1. tetragonal PbCdN2 [I-42d]: PET-MAD-S 1.6 (machine-learned potential) (remark: without LO-TO splitting) maximum zone-center phonon frequency (no LO-TO splitting) 512 cm-1
2. cubic Cu2TaMg [Fm-3m]: PBEsol (remark: without LO-TO splitting) maximum zone-center phonon frequency (no LO-TO splitting) 302 cm-1
3. cubic K2NaCoN6O12 [Fm-3]: r2SCAN+U (remark: without LO-TO splitting) maximum zone-center phonon frequency (no LO-TO splitting) 1436 cm-1
4. In4BSb5 [Imm2], -0.5% biaxial strain in the (001) plane: PBEsol (remark: without LO-TO splitting) maximum zone-center phonon frequency (no LO-TO splitting) 525 cm-1